DFT results

At the r2SCAN level, Cu4 P5 Y2 [I4/mmm] shows an E above hull of 42 meV atom⁻¹, a cohesive energy per atom of 4.44 eV/atom, a D(E$_F$) of 0.25 per eV per atom, a bare linear specific-heat coefficient γ$_b$ of 6.5 mJ/(mol K²) and a theoretical density of 5.54 g/cm3.
At the r2SCAN level, Cr2 Pd1 Pt9 [P4/mmm] shows an E above hull of 3 meV atom⁻¹, a cohesive energy per atom of 5.43 eV/atom, a D(E$_F$) of 1.30 per eV per atom, a bare linear specific-heat coefficient γ$_b$ of 36.6 mJ/(mol K²), a theoretical density of 18.2 g/cm3 and a ΔH$_f$ (incl. SOC) of -0.234 eV/atom.
According to r2SCAN, Cr2 Ho1 Si2 [I4/mmm] has an E above hull of 0.0 meV atom⁻¹, a D(E$_F$) of 0.42 per eV per atom, a bare linear specific-heat coefficient γ$_b$ of 4.95 mJ/(mol K²), a theoretical density of 6.46 g/cm3 and a net magnetic moment excluding 4f moments of 0.00 μB per formula unit.
When Fe3B (phase not stated) is measured, the density is 7.383 g/cm³ (X-ray). At the r2SCAN level, o-Fe$_3$B shows an E above hull of 80 meV atom⁻¹, a cohesive energy per atom of 5.15 eV/atom, a D(E$_F$) of 0.43 per eV per atom, a bare linear specific-heat coefficient γ$_b$ of 4.08 mJ/(mol K²) and a theoretical density of 7.41 g/cm3.
According to r2SCAN, Bi1 Ga2 Rh5 Y2 [P4/mbm] has an E above hull of 0.0 meV atom⁻¹, a cohesive energy per atom of 5.13 eV/atom, a D(E$_F$) of 0.24 per eV per atom, a bare linear specific-heat coefficient γ$_b$ of 5.7 mJ/(mol K²), a theoretical density of 9.89 g/cm3 and a ΔH$_f$ (incl. SOC) of -0.773 eV/atom.
At the r2SCAN level, Cu3 In1 La2 Sn4 [P-4m2] shows an E above hull of 35 meV atom⁻¹, a cohesive energy per atom of 3.96 eV/atom, a D(E$_F$) of 0.16 per eV per atom, a bare linear specific-heat coefficient γ$_b$ of 3.8 mJ/(mol K²), a theoretical density of 7.66 g/cm3 and a ΔH$_f$ (incl. SOC) of -0.464 eV/atom.
At the r2SCAN level, V2Rh3Pt3 [Pm] shows an E above hull of 1 meV atom⁻¹, a cohesive energy per atom of 5.82 eV/atom, a D(E$_F$) of 0.83 per eV per atom, a bare linear specific-heat coefficient γ$_b$ of 15.68 mJ/(mol K²), a theoretical density of 14.73 g/cm3 and a ΔH$_f$ (incl. SOC) of -0.478 eV/atom.
At the r2SCAN level, Al6 Nb1 Ti5 [Immm] shows an E above hull of 0.0 meV atom⁻¹, a cohesive energy per atom of 4.73 eV/atom, a D(E$_F$) of 0.57 per eV per atom, a bare linear specific-heat coefficient γ$_b$ of 16.1 mJ/(mol K²) and a theoretical density of 4.23 g/cm3.
At the r2SCAN level, Au1 Ir5 Sc6 [Cmmm] shows an E above hull of 35 meV atom⁻¹, a cohesive energy per atom of 6.31 eV/atom, a D(E$_F$) of 0.39 per eV per atom, a bare linear specific-heat coefficient γ$_b$ of 11.0 mJ/(mol K²), a theoretical density of 11.6 g/cm3 and a ΔH$_f$ (incl. SOC) of -1.036 eV/atom.
According to r2SCAN, Ag2 Ca3 Zn1 [Cmmm] has an E above hull of 40 meV atom⁻¹, a cohesive energy per atom of 2.50 eV/atom, a D(E$_F$) of 0.75 per eV per atom, a bare linear specific-heat coefficient γ$_b$ of 10.56 mJ/(mol K²) and a theoretical density of 4.48 g/cm3.
According to r2SCAN, Al1 Au6 La2 [P-3m1] has an E above hull of 41 meV atom⁻¹, a cohesive energy per atom of 4.29 eV/atom, a D(E$_F$) of 0.38 per eV per atom, a bare linear specific-heat coefficient γ$_b$ of 8.10 mJ/(mol K²), a theoretical density of 12.68 g/cm3 and a ΔH$_f$ (incl. SOC) of -0.742 eV/atom.
According to r2SCAN, Ti6PdAu [Pm-3] has an E above hull of 1 meV atom⁻¹, a cohesive energy per atom of 4.82 eV/atom, a D(E$_F$) of 0.80 per eV per atom, a bare linear specific-heat coefficient γ$_b$ of 15.12 mJ/(mol K²), a theoretical density of 7.52 g/cm3 and a ΔH$_f$ (incl. SOC) of -0.382 eV/atom.
At the r2SCAN level, Ag1 Au1 Ba6 Pt2 [R3] shows an E above hull of 52 meV atom⁻¹, a cohesive energy per atom of 3.58 eV/atom, a D(E$_F$) of 0.44 per eV per atom, a bare linear specific-heat coefficient γ$_b$ of 10.5 mJ/(mol K²), a theoretical density of 5.99 g/cm3 and a ΔH$_f$ (incl. SOC) of -0.560 eV/atom.
At the r2SCAN level, Ag1 In5 Mg6 [Cmmm] shows an E above hull of 14 meV atom⁻¹, a cohesive energy per atom of 2.23 eV/atom, a D(E$_F$) of 0.36 per eV per atom, a bare linear specific-heat coefficient γ$_b$ of 10.3 mJ/(mol K²) and a theoretical density of 5.24 g/cm3.
At the r2SCAN level, Au2 Ga1 Zn2 [Pmmn] shows an E above hull of 40 meV atom⁻¹, a cohesive energy per atom of 2.70 eV/atom, a D(E$_F$) of 0.29 per eV per atom, a bare linear specific-heat coefficient γ$_b$ of 3.45 mJ/(mol K²), a theoretical density of 11.26 g/cm3 and a ΔH$_f$ (incl. SOC) of -0.193 eV/atom.
According to r2SCAN+rVV10, Am1 Cl18 K1 Nb6 [R3] has an E above hull of 6 meV atom⁻¹, a cohesive energy per atom of 4.41 eV/atom, a D(E$_F$) of 0.45 per eV per atom, a bare linear specific-heat coefficient γ$_b$ of 27.8 mJ/(mol K²), a theoretical density of 3.87 g/cm3 and a ΔH$_f$ (incl. SOC) of -1.805 eV/atom.
At the r2SCAN level, Ca2 Ir1 O6 Sc1 [C2/m] shows an E above hull of 21 meV atom⁻¹, a cohesive energy per atom of 5.85 eV/atom, a D(E$_F$) of 0.28 per eV per atom, a bare linear specific-heat coefficient γ$_b$ of 6.5 mJ/(mol K²), a theoretical density of 5.73 g/cm3 and a ΔH$_f$ (incl. SOC) of -2.632 eV/atom.
According to r2SCAN, Hf6Ga2Al [P-62m] has an E above hull of 67 meV atom⁻¹, a cohesive energy per atom of 5.63 eV/atom, a D(E$_F$) of 0.75 per eV per atom, a bare linear specific-heat coefficient γ$_b$ of 16.02 mJ/(mol K²), a theoretical density of 11.42 g/cm3 and a ΔH$_f$ (incl. SOC) of -0.361 eV/atom.
At the r2SCAN level, Fe2 Mn1 [I4$_1$/amd] shows an E above hull of 101 meV atom⁻¹, a cohesive energy per atom of 4.09 eV/atom, a D(E$_F$) of 0.35 per eV per atom, a bare linear specific-heat coefficient γ$_b$ of 2.52 mJ/(mol K²) and a theoretical density of 7.19 g/cm3.
According to r2SCAN, Ga2 Nb1 Zn1 [I-4m2] has an E above hull of 57 meV atom⁻¹, a cohesive energy per atom of 3.67 eV/atom, a D(E$_F$) of 0.31 per eV per atom, a bare linear specific-heat coefficient γ$_b$ of 2.92 mJ/(mol K²) and a theoretical density of 7.92 g/cm3.
According to r2SCAN, Zr11Sb18 [I-42d] has an E above hull of 23 meV atom⁻¹, a cohesive energy per atom of 4.40 eV/atom, a D(E$_F$) of 0.30 per eV per atom, a bare linear specific-heat coefficient γ$_b$ of 20.6 mJ/(mol K²), a theoretical density of 7.55 g/cm3 and a ΔH$_f$ (incl. SOC) of -0.663 eV/atom.
According to r2SCAN, Cr2 Ga3 Zn9 [P-3m1] has an E above hull of 54 meV atom⁻¹, a cohesive energy per atom of 2.06 eV/atom, a D(E$_F$) of 0.44 per eV per atom, a bare linear specific-heat coefficient γ$_b$ of 14.7 mJ/(mol K²) and a theoretical density of 6.96 g/cm3.
At the r2SCAN level, Au1 Rh1 Ti1 Zn1 [P4mm] shows an E above hull of 85 meV atom⁻¹, a cohesive energy per atom of 4.30 eV/atom, a D(E$_F$) of 0.59 per eV per atom, a bare linear specific-heat coefficient γ$_b$ of 5.52 mJ/(mol K²), a theoretical density of 11.31 g/cm3 and a ΔH$_f$ (incl. SOC) of -0.550 eV/atom.
In the lab, NbSe2 (P-6m2) shows a density of 6.28 g/cm³ (layered hexagonal). In the lab, NbSe2 (2H, P63/mmc) shows a Sommerfeld coefficient of 18.51 mJ/(mol K²). According to r2SCAN+rVV10, 4Ha-NbSe$_2$ has an E above hull of 0.0 meV atom⁻¹, a cohesive energy per atom of 5.07 eV/atom, a D(E$_F$) of 0.34 per eV per atom, a bare linear specific-heat coefficient γ$_b$ of 2.43 mJ/(mol K²) and a theoretical density of 6.20 g/cm3.